Within r²SCAN, Nd2PbC in P63/mmc is found to have a unit cell volume (8 atoms) of 207.6 Å³ and a volume per atom of 25.95 Å³. Within GGA-PBEsol, Mn2N in P42/mnm is found to have a volume of the conventional unit cell (6 atoms) of 56.55 Å³. Cu5AgSn2Sb2 in Pm was studied in HSE, where its cell volume equals 180.5 Å³ and its number of formula units Z equals 1. Mn2Ru3Sn in P-3m1 was studied in r²SCAN, where its unit-cell volume equals 86.94 Å³, its number of atoms in the cell equals 6 and its volume per atom equals 14.49 Å³. Mg3Zn3Se4O2 in R32 was studied in PBEsol+D3(BJ), where its cell volume V (hexagonal axes) equals 675.1 Å³ and its number of formula units Z equals 3. Within r²SCAN, LaZrSn in P4/nmm is found to have a cell volume (6 atoms) of 176.3 Å³. In3As5O12 in I-43m was studied in r2SCAN+rVV10, where its unit-cell volume equals 1074 Å³ and its number of formula units Z equals 4. Within r2SCAN+rVV10, rock-salt ScN is found to have a unit cell volume of 90.48 Å³ and a number of atoms in the cell of 8. Within r²SCAN, VMo2C2 in R-3m is found to have a unit cell volume (hexagonal axes) of 165.3 Å³ and a number of atoms in the cell of 15. Within DFT-LDA, Mg5Ga2 in Ibam is found to have a cell volume of 540.4 Å³ and a number of formula units Z of 4. Within r²SCAN, Na4PdIn3O8 in C2/m is found to have a unit cell volume (Z = 2) of 388.8 Å³ and a volume per atom of 12.15 Å³. MgCuP in P-62m was studied in r²SCAN, where its unit cell volume equals 131.2 Å³ and its number of formula units Z equals 3. Ga8BiAs7 in F-43m was studied in r²SCAN, where its cell volume (64 atoms) equals 1524 Å³ and its volume per atom equals 23.81 Å³. Within HSE, Ag2TlAsS4 in I222 (remark: doubtful) is found to have a unit cell volume (Z = 2) of 390.3 Å³. In3Al2N2P3 in R3m was studied in PET-MAD-S 1.6 (machine-learned potential), where its cell volume V (hexagonal axes, Z = 3) equals 576.9 Å³ and its volume per atom equals 19.23 Å³. Within r2SCAN+rVV10, In2HfCl6 in Fm-3m is found to have a cell volume V (Z = 4) of 968.4 Å³ and a volume per atom of 26.90 Å³.